Computed values

| Crystal | Symmetry | Functional | Mean Bader atomic volume of nickel [Å3] | Mean Bader atomic volume of palladium [Å3] | Mean Bader atomic volume of copper [Å3] | Mean Bader atomic volume of aluminum [Å3] |
|---|---|---|---|---|---|---|
| tetragonal NiPdCuAl | #119 | r2SCAN | 13.6 | 18.6 | 11.6 | 6.2 |